Calculations on Ba$_{7}$AsS$_{5}$ [Cmcm, #63] with r2SCAN+rVV10 yield a partial DOS of Ba 5d states at E$_{F}$ per eV and Ba atom of 0.31, a partial DOS of As 4s states at E$_{F}$ per eV and As atom of 0.008, a partial DOS of As 4p states at E$_{F}$ per eV and As atom of 0.081 and a partial DOS of S 3p states at E$_{F}$ per eV and S atom of 0.018.